DFT results

Formula	Symmetry	System	Functional	Result	observed
orthorhombic Ca3SSe2	Immm	-	GGA-PBEsol	mean atomic volume 24 Å^3/atom	-
orthorhombic barium zincate	Cmcm	-	r2SCAN meta-GGA	high-frequency dielectric constant 4.13; ε_ionic 13.0; RI 2.03; optical birefringence 0.086; normal-incidence reflectivity from ε∞ 0.116; αe 7.55 Å³ per formula unit	-
hexagonal strontium hexaferrite	P63/mmc	-	r²SCAN+U	hull distance 1 meV per atom; mass density 5.07 g/cm^3	density = 5140 kg/m³ (magnetoplumbite, 298 K, theoretical density from X-ray cell)
tetragonal Ca-Ni-Cu-Ga compound Ca2NiCu3Ga4	P-4m2	-	r2SCAN meta-GGA	optical absorption per unit volume of a small spherical particle in water between 400 and 700 nm 24 μm²/μm³; optical absorption per unit volume of a small spherical particle in water between 700 and 1350 nm 3.9 μm²/μm³	-
hP16-WB3	P63/mmc	-	r2SCAN meta-GGA	W-5d N(EF) per eV per W atom 0.13; B-2p N(EF) per eV per B atom 0.038	-
orthorhombic CsMnNpCl6 (cesium manganese neptunium chloride)	Imma	-	r²SCAN+U	magnitude of ms(Mn) with SOC 4.41 μB; magnitude of ms(Np) with SOC 3.58 μB	-
tetragonal Zr4FeSi (zirconium iron silicide)	P4/mcc	-	r2SCAN meta-GGA	average QTAIM charge of Zr 0.79 e; average QTAIM charge of Fe -1.49 e; average QTAIM charge of Si -1.66 e	-
monoclinic molybdenum(VI) oxide	Pc	-	r²SCAN+rVV10	upper bound on the polarization switching barrier 69.0 meV per atom; upper bound on the ideal switching field 36.7 MV/cm; E_nonpolar − E_polar 51.8 meV per atom	-
Al0.5Ga0.5As/GaAs(001) heterojunction with an interfacial Se_As defect	-	1.56×10¹⁴ per cm²	r2SCAN meta-GGA	segregation energy from bulk GaAs -0.07 eV; segregation energy from bulk Al0.5Ga0.5As 0.02 eV; partition energy E_part (in Al0.5Ga0.5As − in GaAs) -0.09 eV	-
triclinic C15H13N3OS2	P-1	-	r²SCAN+rVV10	hull distance 199 meV per atom; cohesive energy 5.05 eV atom⁻¹; mass density 1.47 g/cm^3	-
CaYGaGe	Amm2	-	r2SCAN meta-GGA	shortest Ga–Ge bond length 2.61 angstrom; shortest Y–Ge bond length 3.05 angstrom; shortest Ca–Ge bond length 3.06 angstrom	-
tetragonal Mg2FeIr5B2 (magnesium iron iridium boride)	P4/mbm	(1 1 0)-oriented surface, MgIr2-terminated, with B beneath	r2SCAN meta-GGA	vacuum work function 4.8 eV	-
monoclinic AgCs2P2O7	Cc	-	r2SCAN meta-GGA	shortest P–O bond length 1.50 angstrom; shortest Ag–O bond length 2.11 angstrom; shortest Cs–O bond length 3.01 angstrom	-
cubic Ti-W-Ni-Al compound TiWNiAl	F-43m	-	optB88-vdW	c44 51.92 GPa; VRH Poisson's ratio 0.386; polycrystalline longitudinal elastic wave velocity vl 4.947 km/s; speed of sound (shear waves, polycrystal) 2.130 km/s; elastic Debye temperature θD 294.8 K	-
tetragonal Sc-Ni-Al compound Sc4Ni3Al16	P4/mmm	-	r2SCAN meta-GGA	mean atomic volume 16 Å^3/atom	-
monoclinic Sn2HfGeO8	P2/m	-	r2SCAN meta-GGA	enthalpy of formation -2.4 eV atom⁻¹	-